r²SCAN predicts that KAg2IrF8 (space group P2/m) has an average Bader charge of K of 0.90 e, an average Bader charge of Ag of 1.02 e, an average Bader charge of Ir of 2.20 e and an average Bader charge of F of -0.64 e.
r²SCAN gives cubic ZrRhBi (space group F-43m, #216) a G-modulus of 57.0 GPa, an elastic modulus of 150 GPa, a Poisson ratio of 0.31, a volumetric mass density of 10.2 g/cm3, a bulk modulus (K) of 134 GPa and an AU of 0.01.
DD-RSH-CAM gives a selenium vacancy in monoclinic BaAgScSe3 (space group P21/m, #11) (2e site (0.73, 0.25, 0.95)) (remark: further charges may be stable) a (2+/0) thermodynamic transition level above the valence band edge of 0.59 eV and a (2+/0) thermodynamic transition level below the conduction band edge of 1.16 eV.
r²SCAN+rVV10 gives tetragonal In2Sn2Bi (space group I4/mmm, #139) a position of the reflectivity dip of 690 nm and a reflectivity at the dip of 78 %.
r²SCAN gives K2CaCr2O8·2H2O (space group P-1) an energy above the convex hull of 0.0 meV per atom, a cohesion energy of 4.48 eV/atom and a volumetric mass density of 2.53 g/cm3.
r²SCAN with HSE06 band edges gives an interstitial cobalt atom in tetragonal zirconium dioxide (remark: further charges may be stable) a zero-phonon line energy E_ZPL for capture of a hole by the defect with charge +1 of 3.08 eV, a structural relaxation energy after a defect of charge +1 captures a hole of 0.91 eV, a ⟨ħω⟩ (h⁺ capture, initial q = +1) of 55 meV, a lower limit on the Huang–Rhys factor for hole capture by a center of charge +1 of 16.5, a classical activation barrier to radiationless hole capture at a centre of charge +1 of 1.29 eV and a peak emission energy Eem for hole capture at charge +1 (if radiative) of 2.17 eV.
r²SCAN+rVV10 gives triclinic C16H13BrN4O4S (space group P-1, #2) an effective mass of electrons at an angle of 15° to the crystallographic a axis of 6.8 m0 and an effective mass of electrons (18° from the normal to the a–c plane) of 32 m0.
RPBE predicts that monoclinic ScZr5N6 (space group C2/m, #12) has an energy of hydrogen adsorption with the revised Perdew–Burke–Ernzerhof (RPBE) functional of -0.11 eV, a DFT-RPBE OH adsorption energy of -1.393 eV and a RPBE adsorption energy difference ΔE_H − ΔE_OH of 1.28 eV.
r²SCAN predicts that tetragonal Li2InGaO4 (space group I-4, #82) has a lowest optical phonon frequency at Γ (imaginary shown as negative) of 157.2 cm-1.
r²SCAN+rVV10 predicts that C7H5CuN4S (space group P21/c) has a mean Cu Bader volume of 13.5 Å3, a mean C Bader volume of 10.9 Å3, a mean N Bader volume of 11.5 Å3, a mean H Bader volume of 6.8 Å3 and a mean S Bader volume of 24.7 Å3.
r²SCAN gives orthorhombic CaMg2Ga10 (space group Fmmm, #69) a worst-axis ρ0λ of 12.0 ×10⁻¹⁶ Ω m².
G0W0+BSE gives monoclinic K2ZrTiO6 (space group Cm, #8) (+0.8% uniaxial strain parallel to [100]) a binding energy E_bind of the lowest momentum-direct exciton of 1.005 eV, a first bright exciton energy EX of 3.576 eV and a n at 589 nm including e–h interaction of 2.018.
r²SCAN+U gives tetragonal Sr3MnRuO7 (space group I4mm, #107) a volumetric mass density of 5.70 g/cm3.
PET-MAD-S 1.6 (machine-learned potential) predicts that rhombohedral Ta2MoN3 (space group R32, #155) (-1% uniaxial strain parallel to [0001]) (remark: without LO-TO splitting) has a highest phonon wavenumber at q = 0 (without LO–TO splitting) of 530 cm-1.
r²SCAN gives rhombohedral NaTi3S6 (space group R-3, #148) a nearest-neighbour Ti–S distance of 2.42 Å and a nearest-neighbour Na–S distance of 2.89 Å.
r²SCAN gives Sr6In5Sn (space group Cmmm) an occupation n_5s per In atom of 1.6, a barycentre of the filled part of the In 5s band referenced to the Fermi energy of -5.17 eV, an occupation n_5p per In atom of 2.6, a barycentre of the filled part of the In 5p band referenced to the Fermi energy of -1.25 eV, an occupation n_5s per Sn atom of 1.7 and a barycentre of the filled part of the Sn 5s band referenced to the Fermi energy of -6.93 eV.
HSE06+SOC gives holes in SrCuTeF (space group P4/nmm) a S (600 K, doping 1e+18 cm⁻³) of 570 uV/K, a S (600 K, doping 1e+19 cm⁻³) of 373 uV/K, a S (600 K, doping 1e+20 cm⁻³) of 187 uV/K and a S (600 K, doping 1e+21 cm⁻³) of 78 uV/K.
GGA-PBEsol predicts that tetragonal lithium barium orthosilicate (Li2BaSiO4) (space group I-42m, #121) has a static relative permittivity of 10.5.
r²SCAN and r²SCAN+rVV10 gives orthorhombic rubidium disulfide (Rb2S2) (space group Immm, #71) a high-frequency dielectric constant of 2.78, a lattice contribution to the static dielectric constant of 1.84, an index of refraction of 1.67, a birefringence Δn of 0.103, a R (below Eg) of 0.063 and an αe of 12.9 Å³ per formula unit.
r²SCAN+rVV10 gives triclinic C20H26MnN4O12S2 (space group P-1, #2) a mean N Bader volume of 13.7 Å3, a mean H Bader volume of 4.0 Å3, a mean Mn Bader volume of 10.4 Å3, a mean C Bader volume of 9.9 Å3, a mean O Bader volume of 17.1 Å3 and a mean S Bader volume of 3.6 Å3.
r²SCAN gives monoclinic LaCrO4(OH) (space group P21/c, #14) a stiffness matrix element C46 of 13.9 GPa.
the Bethe-Salpeter equation (on r²SCAN's bands) predicts that orthorhombic Nd2InNbO7 (space group Imma, #74) has a lowest singlet exciton binding energy from the Bethe–Salpeter equation of 0.642 eV, an exciton singlet–triplet splitting of 81.1 meV, an energy of the first non-dark singlet exciton relative to the lowest singlet of 66 meV and an energy of the first bright exciton relative to the lowest singlet exciton of 93 meV.
r²SCAN with HSE06 band edges gives Ga on Be's site in BeAl2SiN4 (space group I-42m) (in the growth that favours it most) an E_f(q = +1, EF = E_VBM) of -3.13 eV and an E_f(q = 0, EF = E_VBM) of 1.49 eV.
r²SCAN predicts that LaPd4Ag2 (space group I4/mmm) has a worst-axis ρ0λ of 19.2 ×10⁻¹⁶ Ω m².